Computed values

- Cu₃S₄ (space group Fd3̄m): r2SCAN conventional cell volume 917.8 Å³, number of atoms in the cell 56, volume per atom 16.39 Å³
- IrPd3 (space group Pm-3m): SevenNet-0 (machine-learned potential) cell volume (4 atoms) 60.77 Å³, volume per atom 15.19 Å³
- magnesium telluride (space group Pmmn): PBEsol cell volume V (Z = 6) 430.2 Å³, volume per atom 35.85 Å³
- zinc blende beryllium selenide (space group F4̄3m): HSE06+D3 volume of the conventional unit cell (Z = 4) 131.0 Å³, volume per atom 16.37 Å³
- Cs₂HfCdBr₆ (space group P3̄m1): PBEsol unit cell volume (10 atoms) 332.2 Å³
- Na₂UBr₆ (space group P3̄m1): r²SCAN+U unit-cell volume (Z = 3) 893.7 Å³
- Sr2Mg2SiSn (space group P21/m): HISS cell volume 335.9 Å³, number of formula units Z 2
- CsRb₂KV₂O₇ (space group C2/m): r2SCAN conventional cell volume (26 atoms) 509.6 Å³
- KAlSb₄ (space group Pnma): r2SCAN unit cell volume 810.2 Å³, number of formula units Z 4
- silicon(IV) oxide (space group P2₁3): r²SCAN0 volume of the conventional unit cell (24 atoms) 359.3 Å³
- KHg₂Br₅ (space group P2₁/m): r²SCAN+rVV10 cell volume V 525.0 Å³, number of formula units Z 2
- RbK₂VF₇ (space group P4/mbm): PBE+U unit cell volume (22 atoms) 382.4 Å³, volume per atom 17.38 Å³